First-principles data

compound	symmetry	system	method	remark	result
Hf3 Pd1 S6	R3̄, no. 148	-	DFT (r2SCAN)	-	reflectance at 450 nm 30 %; reflectance at 550 nm 25 %; reflectance at 633 nm 31 %; reflectance at 650 nm 32 %
SrO(100) [Fm3̄m] deposited on ZnTe(110) [F4̄3m]	-	-	r2SCAN+rVV10	-	work of separation 0.418 J/m²; closest atomic contact across the interface 1.91 Å; interface dipole potential -1.65 eV
BaGe2F6	C2/c	-	r2SCAN shifted to the HSE06 gap	-	long-wavelength limit of the optical refractive index n_∞ 1.60; ε_∞ 2.57; n(589 nm) 1.63; birefringence in the long-wavelength limit 0.022; Δn(589 nm) 0.025; V_d 37
a-Ti₆₇Zn₁₆N₁₇	-	-	DFT (r2SCAN)	a learned potential made the glass	volumetric mass density 5.145 g cm⁻³; average coordination number 11.356; mean bond length 2.738 Å; formation energy -0.612 eV atom⁻¹
TiTaCo5Pt	Pmm2	-	DFT-PBEsol	-	shear modulus (VRH average) 147.9 GPa; Hill-averaged Young's modulus 373.3 GPa; ν (Hill average) 0.262; v_L (polycrystal) 6.056 km/s; v_t (polycrystal) 3.437 km/s; Debye temperature from elastic constants 498.1 K
S4 Sc3	C2/m, no. 12	-	PET-OMat-S (machine-learned potential)	-	shear modulus (VRH average) 44.56 GPa; Hill-averaged Young's modulus 108.0 GPa; ν (Hill average) 0.211; v_L (polycrystal) 6.287 km/s; v_t (polycrystal) 3.803 km/s; Debye temperature from elastic constants 459.1 K
Sb10S3	R-3m	-	DFT (r2SCAN)	-	light transmittance τ_v of a layer of thickness 10 nm under daylight illumination 12 %; plasmonic figure of merit −ε′/ε″ at 633 nm 0.00; reflectivity at 633 nm 59 %; difference in reflectivity between polarization directions at a wavelength of 633 nm 7 points; imaginary part of the interband dielectric function averaged over 800–2500 nm 21.9; average 700–1350 nm optical absorption per particle volume for a small spherical nanoparticle in water 2.5 μm² per μm³
Fe1 Nd3 O6	Cmc2₁, no. 36	temperature: 300 K	r2SCAN+U	-	κ_ph ∥ a 4.1 W m⁻¹ K⁻¹; lattice thermal conductivity along the b axis 3.6 W m⁻¹ K⁻¹; lattice thermal conductivity κ_l in the c direction 5.5 W m⁻¹ K⁻¹
Al3 C2 N1	R3̄m, no. 166	-	DFT (r2SCAN)	-	computed band gap 1.29 eV
B1 Ca2 Cl1 N2	R3̄m, no. 166	-	DFT (r2SCAN)	-	formation enthalpy -1.75 eV atom⁻¹
MgHgTe2	Pmn21	-0.75% uniaxial strain along [010]	DFT (r2SCAN)	-	mean atomic volume 34.5 Å3/atom
Pd9Sn2Te	P4/mmm	-	DFT (r2SCAN)	-	optical absorption per unit volume of a small spherical particle in water between 400 and 700 nm 14 μm²/μm³; optical absorption per unit volume of a small spherical particle in water between 700 and 1350 nm 3.2 μm²/μm³
C₁₇H₂₂N₂O₂	P1, no. 1	-	r2SCAN+rVV10	-	formation enthalpy -0.20 eV atom⁻¹
Cmcm KCuO2(010) on R3m MoS2(0001), fit 2	-	-	r2SCAN+rVV10 with HSE06 band edges	-	VBO (film relative to the substrate) -0.0602 eV; CBO (film relative to the substrate) 1.47 eV
Mn3 Mo2 Si1	P6₃/mmc, no. 194	double counting: fixed, kelvin: 600	PBEsol+DMFT at 600 K with a fixed double counting	-	magnetic-ion share of the DMFT DOS at the gap edge where that share is smaller (0 if gapless or if a wide band sets the gap) 0.00 %
Ge2 Pt5 Rh1	P1̄, no. 2	(0 0 1) slab, slab: large	DFT (r2SCAN)	-	DFT-r2SCAN H₂O adsorption energy -0.49 eV; DFT-r2SCAN NH₃ adsorption energy -1.08 eV; adsorption energy of H₂O relative to that of NH₃ at the r²SCAN level 0.59 eV